Simulation summary

According to HSE06 + SOC, the indium telluride In2Te5 (C2/m, monoclinic) has an intrinsic carrier concentration ni at T = 600 K of 1.5e+15 cm^-3 and an intrinsic carrier concentration ni at T = 900 K of 1.2e+17 cm^-3.